First-principles data

MoO2Cl2·H2O (space group Pmn2_1) | r2SCAN and r2SCAN+rVV10 (remark: signs depend on the cell's orientation) | optical-phonon contribution to the Pockels tensor element r42 0.86 pm/V | optical-phonon contribution to the Pockels tensor element r33 0.51 pm/V | optical-phonon contribution to the Pockels tensor element r51 0.06 pm/V | optical-phonon contribution to the Pockels tensor element r13 0.18 pm/V | optical-phonon contribution to the Pockels tensor element r23 -0.84 pm/V
TlBSe3 (space group Cc) | DFT (r2SCAN) (remark: signs depend on the cell's orientation) | optical-phonon contribution to the Pockels tensor element r62 6.51 pm/V | optical-phonon contribution to the Pockels tensor element r51 3.69 pm/V | optical-phonon contribution to the Pockels tensor element r13 1.77 pm/V | optical-phonon contribution to the Pockels tensor element r33 -0.19 pm/V | optical-phonon contribution to the Pockels tensor element r31 -2.92 pm/V | optical-phonon contribution to the Pockels tensor element r11 -1.47 pm/V
InAlSb2 (space group I-42d) | r2SCAN and r2SCAN+rVV10 (remark: signs depend on the cell's orientation) | optical-phonon contribution to the Pockels tensor element r63 0.44 pm/V | optical-phonon contribution to the Pockels tensor element r41 0.76 pm/V
PbB2O3F2 (space group P31m) | DFT (r2SCAN) (remark: signs depend on the cell's orientation) | optical-phonon contribution to the Pockels tensor element r33 5.96 pm/V | optical-phonon contribution to the Pockels tensor element r13 1.70 pm/V | optical-phonon contribution to the Pockels tensor element r11 -0.27 pm/V | optical-phonon contribution to the Pockels tensor element r51 1.10 pm/V